Simulation summary

r2SCAN run on InBr3 (indium(III) bromide) [R-3m], temperature: 300 finished: c-axis phonon thermal conductivity κ_ph at T = 300 K (Boltzmann transport equation, r²SCAN meta-GGA) = 0.44 W/(m·K)
r2SCAN+rVV10 run on InAsSe [P-1], temperature: 300 finished: c-axis phonon thermal conductivity κ_ph at T = 300 K (Boltzmann transport equation, r²SCAN meta-GGA) = 0.85 W/(m·K)
r2SCAN run on ReIrSi3 [Pbcn], temperature: 300 finished: c-axis phonon thermal conductivity κ_ph at T = 300 K (Boltzmann transport equation, r²SCAN meta-GGA) = 4.88 W/(m·K)
r2SCAN run on AlSiP [R3m] finished: c-axis phonon thermal conductivity κ_ph at T = 300 K (Boltzmann transport equation, r²SCAN meta-GGA) = 68.78 W/(m·K)